At the Boltzmann transport with scattering in proportion to the density of states (r2SCAN's bands fitted to HSE06's, with spin-orbit coupling) level, SnGa4Sb2Se (I-4) (temperature: 600, bands: hse06) shows a Seebeck coefficient without doping at 600 K, with scattering in proportion to the density of states of -260 μV/K.